DFT results

Q: What does r2SCAN meta-GGA give for TaNbW2B4 (space group Pmm2)?
A: The net magnetic moment is 0.00 μB/formula unit.